{"formula": "BaCaMg6La4", "sg": "I4/mmm, #139", "xc": "DFT-HSE06", "longitudinal sound velocity v_l (polycrystalline) [km/s]": 3.798, "transverse wave speed c_T in a polycrystalline solid [km/s]": 2.232, "elastic Debye temperature θ_D [K]": 229.1}
{"formula": "In4Bi3SbS12", "sg": "Pm, #6", "xc": "DFT-PBEsol", "longitudinal sound velocity v_l (polycrystalline) [km/s]": 3.313, "transverse wave speed c_T in a polycrystalline solid [km/s]": 1.742, "elastic Debye temperature θ_D [K]": 202.4}
{"formula": "CrFe5Ni6", "sg": "C2/m", "xc": "DFT-PBEsol", "remark": "doubtful", "longitudinal sound velocity v_l (polycrystalline) [km/s]": 6.335, "transverse wave speed c_T in a polycrystalline solid [km/s]": 3.502, "elastic Debye temperature θ_D [K]": 526.5}
{"formula": "LaAu", "sg": "R-3m, #166", "xc": "DFT-r2SCAN", "longitudinal sound velocity v_l (polycrystalline) [km/s]": 2.820, "transverse wave speed c_T in a polycrystalline solid [km/s]": 1.090, "elastic Debye temperature θ_D [K]": 118.6}
{"formula": "Mg2SiSe4", "sg": "Fd-3m, #227", "xc": "SevenNet-0 (machine-learned potential)", "longitudinal sound velocity v_l (polycrystalline) [km/s]": 4.921, "transverse wave speed c_T in a polycrystalline solid [km/s]": 2.419, "elastic Debye temperature θ_D [K]": 284.7}
{"formula": "InGaB4As6", "sg": "Cm, #8", "xc": "DFT-r2SCAN", "longitudinal sound velocity v_l (polycrystalline) [km/s]": 6.197, "transverse wave speed c_T in a polycrystalline solid [km/s]": 3.809, "elastic Debye temperature θ_D [K]": 486.3}
{"formula": "Mn2RuIn", "sg": "F-43m", "xc": "MACE-MPA-0 (machine-learned potential)", "longitudinal sound velocity v_l (polycrystalline) [km/s]": 4.363, "transverse wave speed c_T in a polycrystalline solid [km/s]": 2.021, "elastic Debye temperature θ_D [K]": 271.9}
{"formula": "Al2InGa2As5", "sg": "Cm", "xc": "PET-OMAD-S (machine-learned potential)", "longitudinal sound velocity v_l (polycrystalline) [km/s]": 4.712, "transverse wave speed c_T in a polycrystalline solid [km/s]": 2.627, "elastic Debye temperature θ_D [K]": 302.7}
{"formula": "PdPtGe2", "sg": "Pmn21", "xc": "DFT-PBEsol", "longitudinal sound velocity v_l (polycrystalline) [km/s]": 4.498, "transverse wave speed c_T in a polycrystalline solid [km/s]": 2.263, "elastic Debye temperature θ_D [K]": 299.8}
{"formula": "YLuZrP3", "sg": "Cmcm, #63", "xc": "DFT-PBEsol", "remark": "doubtful: it relaxed to a cell whose proportions differ from the given one's by over 8%", "longitudinal sound velocity v_l (polycrystalline) [km/s]": 5.800, "transverse wave speed c_T in a polycrystalline solid [km/s]": 3.460, "elastic Debye temperature θ_D [K]": 421.3}
{"formula": "Ag2Ge2Si2As5P", "sg": "P1", "xc": "DFT-PBEsol", "longitudinal sound velocity v_l (polycrystalline) [km/s]": 4.533, "transverse wave speed c_T in a polycrystalline solid [km/s]": 2.263, "elastic Debye temperature θ_D [K]": 268.6}
{"formula": "Na3AgAu2C6", "sg": "C2/m", "xc": "DFT-PBEsol", "longitudinal sound velocity v_l (polycrystalline) [km/s]": 3.999, "transverse wave speed c_T in a polycrystalline solid [km/s]": 2.184, "elastic Debye temperature θ_D [K]": 276.9}
{"formula": "inverse Heusler Mn2FeAl", "sg": "F-43m, #216", "xc": "MACE-MPA-0 (machine-learned potential)", "longitudinal sound velocity v_l (polycrystalline) [km/s]": 5.643, "transverse wave speed c_T in a polycrystalline solid [km/s]": 3.111, "elastic Debye temperature θ_D [K]": 451.9}
{"formula": "LiNbIrAl", "sg": "F-43m", "xc": "DFT-PBEsol", "longitudinal sound velocity v_l (polycrystalline) [km/s]": 5.801, "transverse wave speed c_T in a polycrystalline solid [km/s]": 3.263, "elastic Debye temperature θ_D [K]": 445.7}
{"formula": "TaWMoRu", "sg": "F-43m, #216", "xc": "PET-OMAD-S (machine-learned potential)", "longitudinal sound velocity v_l (polycrystalline) [km/s]": 5.160, "transverse wave speed c_T in a polycrystalline solid [km/s]": 2.585, "elastic Debye temperature θ_D [K]": 346.7}
{"formula": "Pt2CuAg5", "sg": "I4/mmm, #139", "xc": "DFT-PBEsol", "longitudinal sound velocity v_l (polycrystalline) [km/s]": 4.053, "transverse wave speed c_T in a polycrystalline solid [km/s]": 1.820, "elastic Debye temperature θ_D [K]": 245.0}